Task: estimate the r2SCAN meta-GGA result for BiCY₃ [Cmmm, #65] (remark: metallic, and in good metals electrons carry most of the heat).
Answer: bulk-to-shear modulus ratio 1.54, P-wave velocity VP 4.45 km/s, S-wave velocity VS 2.63 km/s, mean sound velocity vm 2.91 km/s, Debye temperature θD 299 K and minimum lattice thermal conductivity 0.64 W/m-K

Q: What does r2SCAN meta-GGA give for Al₂CaP₄Sr₂ [C2/m, #12]?
A: The bulk-to-shear modulus ratio is 1.66, the P-wave velocity VP is 5.53 km/s, the S-wave velocity VS is 3.20 km/s, the mean sound velocity vm is 3.55 km/s, the Debye temperature θD is 369 K and the minimum lattice thermal conductivity is 0.81 W/m-K.

Task: estimate the r²SCAN+U result for Ba₃Mn₂O₉Ti [P6₃/mmc, #194].
Answer: bulk-to-shear modulus ratio 1.61, P-wave velocity VP 6.63 km/s, S-wave velocity VS 3.87 km/s, mean sound velocity vm 4.29 km/s, Debye temperature θD 547 K and minimum lattice thermal conductivity 1.5 W/m-K

Task: estimate the r2SCAN meta-GGA result for Sc3NiSi3 [C2/m] (remark: metallic, and in good metals electrons carry most of the heat).
Answer: bulk-to-shear modulus ratio 1.53, P-wave velocity VP 7.49 km/s, S-wave velocity VS 4.42 km/s, mean sound velocity vm 4.90 km/s, Debye temperature θD 571 K and minimum lattice thermal conductivity 1.4 W/m-K